DFT results

1. ZrSiCSn (P3m1): MACE-MPA-0 (machine-learned potential) cell volume V 75.91 Å³, number of formula units Z 1
2. ZnBeSeTe (P222₁): r²SCAN cell volume V (Z = 2) 181.1 Å³
3. InNa₃Cl₆ (R3̄): GGA-PBEsol cell volume V (hexagonal axes, Z = 3) 756.0 Å³
4. W₃SiGe₅ (C2): GGA-PBEsol cell volume V (18 atoms) 263.8 Å³
5. CsDyHgTe3 (Cmcm): r2SCAN+rVV10 cell volume V (24 atoms) 875.8 Å³
6. Y₃CsF₁₀ (Fm3̄m): r2SCAN+rVV10 cell volume V (112 atoms) 1574 Å³
7. Li2CaTiO4 (I-42m): r²SCAN cell volume V (Z = 2) 177.6 Å³, volume per atom 11.10 Å³
8. Ag₂BaS₂ (P3̄m1): r2SCAN+rVV10 cell volume V 118.2 Å³, number of formula units Z 1
9. Mg₂AsCl (R3̄m): GGA-PBE cell volume V (hexagonal axes, 12 atoms) 264.1 Å³
10. In4Ga2N5As (P3m1): r²SCAN cell volume V 189.9 Å³, number of formula units Z 1, volume per atom 15.82 Å³
11. InHf₄Ge (Cmmm): PET-MAD-S 1.6 (machine-learned potential) cell volume V 247.0 Å³, number of formula units Z 2, volume per atom 20.59 Å³
12. InTa2Te4 (Imm2): r2SCAN+rVV10 cell volume V 411.9 Å³, number of formula units Z 2
13. In₃NP₂ (P3m1): GGA-PBEsol cell volume V 131.4 Å³, number of atoms in the cell 6
14. TiTbO₃F (C2/m): HSEsol cell volume V (24 atoms) 320.6 Å³
15. SnAlZn₂Ba (I4mm): r²SCAN cell volume V (10 atoms) 241.3 Å³
16. UO (Fm3̄m): revPBE cell volume V (8 atoms) 117.1 Å³, volume per atom 14.64 Å³
17. Ga₄Rh₆NbTi (Cmmm): HSE06 cell volume V 335.9 Å³, number of formula units Z 2
18. FeRuZrGe (F4̄3m): r²SCAN cell volume V 230.2 Å³, number of atoms in the cell 16, volume per atom 14.39 Å³
19. Bi₂CaTe₄ (R3̄m): HSE06 cell volume V (hexagonal axes, 21 atoms) 754.7 Å³
20. Bi₄Sn₂GaAg (I4/mmm): r2SCAN+rVV10 cell volume V (16 atoms) 453.9 Å³, volume per atom 28.37 Å³
21. Bi₆Co₅Zr₆ (P4̄m2): r²SCAN cell volume V (Z = 1) 351.2 Å³
22. Zn₂PBr (P6̄m2): r²SCAN cell volume V (Z = 1) 87.72 Å³
23. YVO4 (I41/amd): PW91 cell volume V 326.7 Å³, number of formula units Z 4
24. MoW₂Nb (F4̄3m): r2SCAN+SOC cell volume V 260.0 Å³, number of atoms in the cell 16
25. In₅TlS₇ (P2₁/m): r2SCAN+rVV10 cell volume V (Z = 2) 601.6 Å³
26. Rh₂NiTa₂ (Cmc2₁): r²SCAN cell volume V (20 atoms) 299.8 Å³
27. Ti₂AlN₃ (Cmcm): r²SCAN cell volume V (24 atoms) 231.1 Å³, volume per atom 9.630 Å³
28. AlPt₂Cr (P4/mmm): PET-OMat-S (machine-learned potential) cell volume V 59.11 Å³, number of formula units Z 1
29. ordered Cd₀.₆Hg₀.₄Se (R3m): r²SCAN cell volume V (hexagonal axes, 30 atoms) 873.8 Å³
30. Be₃ZnTe₄ (P4̄3m): HSEsol cell volume V 186.9 Å³, number of atoms in the cell 8, volume per atom 23.36 Å³
31. KInSbH (R3m): PET-OMat-S+D3(BJ) (machine-learned potential) cell volume V (hexagonal axes, 12 atoms) 341.3 Å³
32. HfNi₂BaO₆ (Immm): r2SCAN+U cell volume V (40 atoms) 516.0 Å³